We ran r2SCAN+rVV10 on RbAg₂AsS₄ (space group P3₁21) and found that its volume of the conventional unit cell (24 atoms) is 588.7 Å³ and its volume per atom is 24.53 Å³.

We ran PET-MAD-S 1.6 (machine-learned potential) on TaNbAl₄ (space group P2) and found that its cell volume is 297.6 Å³ and its number of formula units Z is 3.

When 2H-SiGe is calculated with SevenNet-l3i5 (machine-learned potential), the unit cell volume is 87.68 Å³ and the number of formula units Z is 2.

When Na₄HgTe₂ (space group P4/mmm) is calculated with r²SCAN, the volume of the unit cell (Z = 1) is 208.2 Å³.

When MgS (space group P4₂/mnm) is calculated with PET-MAD-S 1.6+D3(BJ) (machine-learned potential), the unit cell volume is 186.5 Å³, the number of atoms in the cell is 8 and the volume per atom is 23.31 Å³.

We ran r²SCAN on Cu₄GaSn (space group Cmcm) and found that its unit cell volume (Z = 4) is 341.5 Å³.

When LiO₂ (space group Pbca) is calculated with r2SCAN+rVV10, the cell volume V (Z = 4) is 111.7 Å³.

When Hf₂TiC₂O (space group I4/mmm) is calculated with PBEsol, the unit cell volume is 136.4 Å³ and the number of atoms in the cell is 12.